| Compound | Symmetry | System | Theory | Distance from tellurium to the furthest atom in its first coordination sphere [angstrom] | Strain averaged over the two transverse directions [%] |
|---|---|---|---|---|---|
| Mo₃VSe₄Te₄ | Pm, no. 6 | -1.5% uniaxial deformation along [010] | r2SCAN+rVV10 | 2.733 | 0.346 |